1. La4CoBi2 (I4/mmm), (100) surface, 7.4 Å film: PBEsol+DMFT electronic heat capacity coefficient γ 24.388 mJ/(mol K²)
2. Ti6CN2O3 (C2/m, No. 12), (100) surface, 6.4 Å film: PBEsol+DMFT electronic heat capacity coefficient γ 15.49 mJ/(mol K²)